Calculated properties

formula & symmetry & method & result \\
\hline
Y8Bi3Te4Se & R-3m & r2SCAN+rVV10 & E$_{hull}$ 32 meV atom⁻¹; cohesive energy E$_c$ 4.91 eV per atom; density of states at the Fermi energy 0.36 per eV per atom; bare Sommerfeld coefficient 13.4 mJ/(mol K²); volumetric mass density 6.87 g/cm³; spin-orbit-corrected formation energy per atom -1.447 eV per atom \\
orthorhombic Ge2 La3 Pt1 & Pnma & r²SCAN & E$_{hull}$ 27 meV atom⁻¹; cohesive energy E$_c$ 5.26 eV per atom; density of states at the Fermi energy 0.35 per eV per atom; bare Sommerfeld coefficient 4.98 mJ/(mol K²); volumetric mass density 7.62 g/cm³; spin-orbit-corrected formation energy per atom -1.050 eV per atom \\
orthorhombic Ge2 V1 & Fddd & r²SCAN & E$_{hull}$ 132 meV atom⁻¹; cohesive energy E$_c$ 4.24 eV per atom; density of states at the Fermi energy 0.44 per eV per atom; bare Sommerfeld coefficient 3.15 mJ/(mol K²); volumetric mass density 6.91 g/cm³ \\
TiVSe4 & P2/m & r2SCAN+rVV10 & E$_{hull}$ 11 meV atom⁻¹; cohesive energy E$_c$ 4.51 eV per atom; density of states at the Fermi energy 0.29 per eV per atom; bare Sommerfeld coefficient 4.14 mJ/(mol K²); volumetric mass density 5.42 g/cm³ \\
orthorhombic Ga1 Mg5 & Amm2 & r²SCAN & E$_{hull}$ 53 meV atom⁻¹; cohesive energy E$_c$ 1.93 eV per atom; density of states at the Fermi energy 0.37 per eV per atom; bare Sommerfeld coefficient 5.22 mJ/(mol K²); volumetric mass density 2.50 g/cm³ \\
LaCu7Zn5 & Imm2 & r²SCAN & E$_{hull}$ 69 meV atom⁻¹; cohesive energy E$_c$ 3.09 eV per atom; density of states at the Fermi energy 0.38 per eV per atom; bare Sommerfeld coefficient 11.7 mJ/(mol K²); volumetric mass density 8.12 g/cm³ \\
tetragonal ordered CaPt$_2$In$_{0.5}$Al$_{1.5}$ & P$\bar{4}$m2 & r²SCAN & E$_{hull}$ 51 meV atom⁻¹; cohesive energy E$_c$ 5.01 eV per atom; density of states at the Fermi energy 0.42 per eV per atom; bare Sommerfeld coefficient 5.00 mJ/(mol K²); volumetric mass density 8.96 g/cm³; spin-orbit-corrected formation energy per atom -0.982 eV per atom \\
orthorhombic Cu6 Ga5 Y3 & Immm & r²SCAN & E$_{hull}$ 10 meV atom⁻¹; cohesive energy E$_c$ 4.03 eV per atom; density of states at the Fermi energy 0.47 per eV per atom; bare Sommerfeld coefficient 15.7 mJ/(mol K²); volumetric mass density 7.18 g/cm³ \\